## In2CoNiSb2 (space group R3m), (11-20) surface, 4.3 Å film
PBEsol+DMFT results
Sommerfeld coefficient: 18.630 mJ/(mol K²)

## Ag3InF7 (space group Cm)
r2SCAN results
energy above the hull (EAH): 37 meV per atom
E_coh per atom: 3.35 eV/atom
Fermi-level density of states: 0.21 per eV per atom
Sommerfeld parameter γ from the bare DOS at EF: 5.5 mJ/(mol K²)
density ρ: 6.02 g/cm^3

## LaRhPdGe2 (space group P4/nmm)
r2SCAN results
energy above the hull (EAH): 2 meV per atom
E_coh per atom: 5.17 eV/atom
Fermi-level density of states: 0.40 per eV per atom
Sommerfeld parameter γ from the bare DOS at EF: 4.75 mJ/(mol K²)
density ρ: 8.63 g/cm^3

## ScTiP2 (space group R-3m)
PBEsol+DMFT results
Sommerfeld coefficient: 6.264 mJ/(mol K²)

## Sr2Pt4SnBi3 (space group P-4m2)
r2SCAN+rVV10 results
energy above the hull (EAH): 66 meV per atom
E_coh per atom: 4.59 eV/atom
Fermi-level density of states: 0.55 per eV per atom
Sommerfeld parameter γ from the bare DOS at EF: 13.0 mJ/(mol K²)
density ρ: 11.44 g/cm^3
heat of formation with spin-orbit effects included: -0.558 eV/atom

## rhombohedral Sb (space group R-3m)
r2SCAN+rVV10 results
specific heat capacity at 300 K: 0.203 J g⁻¹ K⁻¹
Cel: 0.1 J/(mol K)

## CaV2O5 (space group Pmmn)
r2SCAN+U results
phonon entropy Sph(50 K): 5.6 J/(mol K)
phonon entropy Sph(100 K): 28.8 J/(mol K)
phonon entropy Sph(200 K): 88.0 J/(mol K)
phonon entropy Sph(298 K): 140.0 J/(mol K)
phonon entropy Sph(600 K): 256.8 J/(mol K)
phonon entropy Sph(1000 K): 352.8 J/(mol K)

## TiSnSe4 (space group C2/m)
PBEsol+DMFT results
Sommerfeld coefficient: 5.784 mJ/(mol K²)

## Ag6Zn5Ga (space group Cmmm)
r2SCAN results
energy above the hull (EAH): 34 meV per atom
E_coh per atom: 2.30 eV/atom
Fermi-level density of states: 0.23 per eV per atom
Sommerfeld parameter γ from the bare DOS at EF: 6.5 mJ/(mol K²)
density ρ: 9.23 g/cm^3

## CoP2 (space group P2_1/c)
r2SCAN results
molar heat capacity at constant volume at 50 K: 3.0 J/(mol K)
molar heat capacity at constant volume at 100 K: 19.2 J/(mol K)
molar heat capacity at constant volume at 200 K: 48.0 J/(mol K)
molar heat capacity at constant volume at 298 K: 60.3 J/(mol K)
molar heat capacity at constant volume at 600 K: 70.8 J/(mol K)
molar heat capacity at constant volume at 1000 K: 73.2 J/(mol K)

## Ni3Co3Ga2 (space group Pmmm)
PBEsol+DMFT results
Sommerfeld coefficient: 92.72 mJ/(mol K²)

## Co15Ni2Sn (space group Cmcm)
a learned potential, harmonic, at constant volume, without any electrons' part, on a structure that the potential relaxed and DFT didn't results
harmonic heat capacity at 298 K by a learned potential: 418 J/(mol K)

## Ti2NbSe4 (space group C2/m)
r2SCAN results
energy above the hull (EAH): 69 meV per atom
E_coh per atom: 4.89 eV/atom
Fermi-level density of states: 0.38 per eV per atom
Sommerfeld parameter γ from the bare DOS at EF: 6.23 mJ/(mol K²)
density ρ: 5.90 g/cm^3

## Sc3IrPd2 (space group Cmmm)
r2SCAN results
energy above the hull (EAH): 8 meV per atom
E_coh per atom: 5.56 eV/atom
Fermi-level density of states: 0.55 per eV per atom
Sommerfeld parameter γ from the bare DOS at EF: 7.74 mJ/(mol K²)
density ρ: 8.57 g/cm^3
heat of formation with spin-orbit effects included: -0.979 eV/atom

## LaNiP2 (space group I-4m2)
r2SCAN results
energy above the hull (EAH): 61 meV per atom
E_coh per atom: 4.95 eV/atom
Fermi-level density of states: 0.42 per eV per atom
Sommerfeld parameter γ from the bare DOS at EF: 3.92 mJ/(mol K²)
density ρ: 5.84 g/cm^3

## TiVB2 (space group Pm)
PBEsol+DMFT results
Sommerfeld coefficient: 5.476 mJ/(mol K²)